Simulation summary

[r²SCAN] SrCa4Mg (space group P4/mmm): cell length a = 4.040 Å, c = 15.21 Å, density ρ = 1.821 g cm⁻³, mean NN distance = 3.706 Å